First-principles data

Calculations on Ti<sub>2</sub>RhAu (#123) with DFT (r2SCAN) yield a shear modulus G of 58.1 GPa, a Young modulus of 157 GPa, a Poisson ratio of 0.35, a ρ of 10.4 g/cm3, a hydrostatic bulk modulus of 172 GPa and a universal anisotropic index of 0.44. With r2SCAN+rVV10, we obtain for Sr<sub>2</sub>SiSe<sub>2</sub>S<sub>2</sub> (#11) a shear modulus G of 21.5 GPa, a Young modulus of 54.9 GPa, a Poisson ratio of 0.27, a ρ of 3.95 g/cm3, a hydrostatic bulk modulus of 40.3 GPa and a universal anisotropic index of 0.87. With DFT (r2SCAN), we obtain for Ta<sub>8</sub>CoSi<sub>3</sub> (#89) a shear modulus G of 133 GPa and a Young modulus of 333 GPa. Calculations on Hf2VIr3 (R-3m) with DFT (r2SCAN) yield a shear modulus G of 112 GPa and a Young modulus of 293 GPa. With DFT (r2SCAN), we obtain for Ba<sub>2</sub>CaCu<sub>2</sub>ZnO<sub>6</sub> (#123) a shear modulus G of 34.7 GPa, a Young modulus of 92.0 GPa, a Poisson ratio of 0.33, a ρ of 5.40 g/cm3, a hydrostatic bulk modulus of 84.8 GPa and a universal anisotropic index of 3.4. Calculations on Zr2AlSn3 (Amm2) with DFT (r2SCAN) yield a shear modulus G of 64.9 GPa, a Young modulus of 159 GPa, a Poisson ratio of 0.22, a ρ of 7.18 g/cm3, a hydrostatic bulk modulus of 93.9 GPa and a universal anisotropic index of 0.49. With DFT (r2SCAN), we obtain for Ta<sub>2</sub>VW (#225) a shear modulus G of 86.4 GPa, a Young modulus of 227 GPa, a Poisson ratio of 0.31, a ρ of 14.9 g/cm3, a hydrostatic bulk modulus of 203 GPa and a universal anisotropic index of 0.01. With r2SCAN+rVV10, we obtain for NiAl<sub>15</sub>Sb<sub>12</sub>As<sub>4</sub> (#160) a shear modulus G of 26 GPa and a Young modulus of 69 GPa. With r2SCAN+U, we obtain for KFe(HPO<sub>3</sub>)<sub>2</sub> (#186) a shear modulus G of 30.7 GPa, a Young modulus of 77.8 GPa, a Poisson ratio of 0.27, a ρ of 2.81 g/cm3, a hydrostatic bulk modulus of 42.2 GPa and a universal anisotropic index of 3.6. With DFT (r2SCAN), we obtain for La<sub>2</sub>RuZn<sub>2</sub> (#12) a shear modulus G of 12.2 GPa, a Young modulus of 34.2 GPa, a Poisson ratio of 0.40, a ρ of 6.97 g/cm3, a hydrostatic bulk modulus of 55.1 GPa and a universal anisotropic index of 8.6. Calculations on UIn3 (Pm-3m) with DFT (r2SCAN) yield a shear modulus G of 44 GPa and a Young modulus of 108 GPa. Calculations on CsFeO<sub>2</sub> (#14) with r2SCAN+U yield a shear modulus G of 20 GPa and a Young modulus of 52 GPa. Calculations on Sc<sub>5</sub>Te (#123) with DFT (r2SCAN) yield a shear modulus G of 43 GPa. Calculations on Chevrel phase TbMo<sub>6</sub>Se<sub>8</sub> with DFT (r2SCAN) yield a shear modulus G of 39.7 GPa, a Young modulus of 102 GPa, a Poisson ratio of 0.29, a ρ of 7.34 g/cm3, a hydrostatic bulk modulus of 76.5 GPa and a universal anisotropic index of 0.95. Calculations on Ag<sub>4</sub>ZnIn (#12) with DFT (r2SCAN) yield a shear modulus G of 25.4 GPa, a Young modulus of 69.9 GPa, a Poisson ratio of 0.37, a ρ of 9.64 g/cm3, a hydrostatic bulk modulus of 93.1 GPa and a universal anisotropic index of 6.3. With r2SCAN+rVV10, we obtain for BiS (Pnma) a shear modulus G of 15.4 GPa, a Young modulus of 39.2 GPa, a Poisson ratio of 0.27, a ρ of 7.27 g/cm3, a hydrostatic bulk modulus of 27.6 GPa and a universal anisotropic index of 2.7. In the lab, BiS (phase not stated) shows a density of 7.7 g/cm³. With DFT (r2SCAN), we obtain for Mg<sub>3</sub>Ni<sub>2</sub>PtIn<sub>3</sub> (#189) a shear modulus G of 38.0 GPa, a Young modulus of 99.6 GPa, a Poisson ratio of 0.31, a ρ of 7.80 g/cm3, a hydrostatic bulk modulus of 85.0 GPa and a universal anisotropic index of 0.75. With DFT (r2SCAN), we obtain for Mn<sub>2</sub>Ga<sub>3</sub> (#83) a shear modulus G of 57.7 GPa, a Young modulus of 143 GPa, a Poisson ratio of 0.24, a ρ of 7.35 g/cm3, a hydrostatic bulk modulus of 89.8 GPa and a universal anisotropic index of 0.16. Calculations on La2NiTiS5 (Cmc21) with DFT (r2SCAN) yield a shear modulus G of 40.8 GPa, a Young modulus of 105 GPa, a Poisson ratio of 0.29, a ρ of 4.97 g/cm3, a hydrostatic bulk modulus of 81.5 GPa and a universal anisotropic index of 0.27. Calculations on C13H14Cl2N2Pb (P21/m) with r2SCAN+rVV10 yield a shear modulus G of 4.0 GPa, a Young modulus of 10.9 GPa, a Poisson ratio of 0.38, a ρ of 2.30 g/cm3, a hydrostatic bulk modulus of 14.7 GPa and a universal anisotropic index of 11. Calculations on Fe<sub>2</sub>CoSn (#216) with DFT (r2SCAN) yield a shear modulus G of 60 GPa and a Young modulus of 159 GPa. With DFT (r2SCAN), we obtain for Mg<sub>2</sub>Rh<sub>4</sub>AlGe (#123) a shear modulus G of 98.0 GPa, a Young modulus of 249 GPa, a Poisson ratio of 0.27, a ρ of 8.43 g/cm3, a hydrostatic bulk modulus of 179 GPa and a universal anisotropic index of 0.00. With DFT (r2SCAN), we obtain for CaYCuZn (#99) a shear modulus G of 28.4 GPa, a Young modulus of 71.7 GPa, a Poisson ratio of 0.26, a ρ of 4.76 g/cm3, a hydrostatic bulk modulus of 49.9 GPa and a universal anisotropic index of 0.02. With DFT (PBEsol), we obtain for Ba<sub>3</sub>Al<sub>2</sub>Ge<sub>3</sub> (#63) a shear modulus G of 25 GPa and a Young modulus of 59 GPa. Calculations on CuAg<sub>4</sub>Au<sub>4</sub> (#139) with DFT (r2SCAN) yield a shear modulus G of 28.8 GPa, a Young modulus of 80.4 GPa, a Poisson ratio of 0.40, a ρ of 14.1 g/cm3, a hydrostatic bulk modulus of 130 GPa and a universal anisotropic index of 1.1. Calculations on Zr<sub>2</sub>TiNi<sub>2</sub>Pd<sub>2</sub>As<sub>4</sub> (#6) with DFT (r2SCAN) yield a shear modulus G of 63.3 GPa, a Young modulus of 165 GPa, a Poisson ratio of 0.30, a ρ of 7.85 g/cm3, a hydrostatic bulk modulus of 140 GPa and a universal anisotropic index of 0.20. With r2SCAN+rVV10, we obtain for CsGdS<sub>2</sub> (#166) a shear modulus G of 27.4 GPa, a Young modulus of 68.7 GPa, a Poisson ratio of 0.25, a ρ of 5.02 g/cm3, a hydrostatic bulk modulus of 46.1 GPa and a universal anisotropic index of 0.63. Calculations on BaSrAs2 (P-62m) with r2SCAN+rVV10 yield a shear modulus G of 22.7 GPa, a Young modulus of 57.6 GPa, a Poisson ratio of 0.27, a ρ of 4.69 g/cm3, a hydrostatic bulk modulus of 41.3 GPa and a universal anisotropic index of 0.17. Calculations on BaCa2YPd (P4/mmm) with DFT (r2SCAN) yield a shear modulus G of 15.3 GPa, a Young modulus of 39.1 GPa, a Poisson ratio of 0.28, a ρ of 3.65 g/cm3, a hydrostatic bulk modulus of 29.2 GPa and a universal anisotropic index of 0.31. With r2SCAN+rVV10, we obtain for SrAu2GeSe2S2 (C2) a shear modulus G of 7.2 GPa, a Young modulus of 20.2 GPa, a Poisson ratio of 0.40, a ρ of 6.40 g/cm3, a hydrostatic bulk modulus of 31.0 GPa and a universal anisotropic index of 17. Calculations on LiAsF<sub>6</sub> (#148) with DFT (r2SCAN) yield a shear modulus G of 21.5 GPa, a Young modulus of 48.8 GPa, a Poisson ratio of 0.13, a ρ of 3.53 g/cm3, a hydrostatic bulk modulus of 20.2 GPa and a universal anisotropic index of 0.89. Calculations on ZnGaAlTe<sub>4</sub> (#82) with r2SCAN+rVV10 yield a shear modulus G of 23.0 GPa, a Young modulus of 57.3 GPa, a Poisson ratio of 0.25, a ρ of 5.28 g/cm3, a hydrostatic bulk modulus of 37.5 GPa and a universal anisotropic index of 0.75.